C4H6DyFO6 (C2/m), (110) surface, ending in O over DyHO by r2SCAN+rVV10 -> shift of the outer O atoms toward the vacuum, relative to the slab midplane -0.34 Å
Pd5Al (Pmmn) by DFT-r2SCAN -> incompressibility 183 GPa
CGaMoTa (P-3m1) by DFT-r2SCAN -> incompressibility 208 GPa
alpha-Pb3V2O8 (C2) by DFT-r2SCAN -> static dielectric constant ε0 31.5 [measured: Pb3V2O8 (P21/c): static permittivity 30 (ceramic, 298 K, approximate value)]
KNa3F4 (Cmmm) by DFT-HSE06 -> calculated min. direct gap 8.22 eV, calculated band gap with SOC 8.21 eV
AgIr2Mg8 (C2/m) by DFT-r2SCAN -> average partial charge on magnesium by Bader partitioning 1.46 e, average partial charge on iridium by Bader partitioning -4.42 e, average partial charge on silver by Bader partitioning -2.88 e
CaNi2Zn3 (P6/mmm) by DFT-r2SCAN -> unscreened Drude plasma energy 4.62 eV, minimum Drude plasma frequency over polarization directions 3.63 eV, lowest plasmon energy 12.52 eV, plasmonic figure of merit −ε′/ε″ at 633 nm 0.43, solar absorptance αs (opaque) 35 %, daylight transmittance of a 10 nm film 33 %
As3In (R-3m) by DFT-r2SCAN -> real part of the dielectric function at 633 nm 17, imaginary part of the relative permittivity at 633 nm 25
spinel In2O4Zn, missing oxygen atom (VO) by r2SCAN with HSE06 band edges (remark: further charges may be stable) -> unpaired electron count at charge +2 0.00, unpaired electron count at charge +1 1, unpaired electron count at charge 0 0.00
B2NiW(110) (Pmma), spin polarisation off by DFT-r2SCAN -> vacuum work function 4.95 eV
Mg(VO)2(PO4)2 (C2/m), at 600 K by r2SCAN+U -> cubic anharmonic force as a percentage of the harmonic force at classical thermal displacements 19, four-phonon scattering as a percentage of all scattering of heat-carrying phonons 25, percentage contribution of tunneling to thermal conductivity 15
barium tetragermanate-type BaO9Si4 (P321), hydrogen at an interstitial site (H_i) by DD-RSH-CAM -> transition level ε(+/-) measured from the VBM 5.95 eV, transition level ε(+/-) measured down from the CBM 2.76 eV